Computed values

Formula; Space group; Functional; Result
Sn3Ge2Si; I-4m2; rev-vdW-DF2; "volume of the unit cell 356.3 Å³; number of atoms in the cell 12"
Cu-Ni-Ag compound Cu2NiAg; F-43m; DFT (PBE); "unit cell volume (Z = 4) 210.8 Å³; volume per atom 13.18 Å³"
VReO4; Cmmm; r2SCAN meta-GGA; "volume of the conventional unit cell 124.9 Å³; number of formula units Z 2"
Ga5NP3As; Imm2; PET-OMat-S (machine-learned potential); "unit cell volume 385.6 Å³; number of formula units Z 2; volume per atom 19.28 Å³"
PaCF; R-3m; r2SCAN meta-GGA; unit cell volume (hexagonal axes, 18 atoms) 265.3 Å³
Ag-Cd compound Ag2Cd; R-3m; revPBE; "unit cell volume (hexagonal axes) 176.6 Å³; number of atoms in the cell 9"
Sc-Pt-Ga compound Sc2Pt2Ga; Immm; MACE-MPA-0 (machine-learned potential); cell volume V (Z = 2) 185.8 Å³
ThSiS4; I4_1/acd; r2SCAN meta-GGA; volume of the conventional unit cell (Z = 16) 2337 Å³
TlVO2F2; Pmc21; r2SCAN meta-GGA; "cell volume V (Z = 2) 179.4 Å³; volume per atom 14.95 Å³"
LaNiB; Pbca; r2SCAN meta-GGA; "volume of the conventional unit cell (Z = 8) 409.9 Å³; volume per atom 17.08 Å³"
monoclinic HfO2; P21/c; r2SCAN meta-GGA; "volume of the unit cell 137.9 Å³; number of formula units Z 4"
hafnium titanium germanide (Hf2TiGe2); P4/mbm; r2SCAN meta-GGA; "unit cell volume 179.0 Å³; number of atoms in the cell 10"